Calculated properties

At the r2SCAN level, AlNiPu in P-62m shows a conventional cell volume of 159.9 Å³ and a number of formula units Z of 3.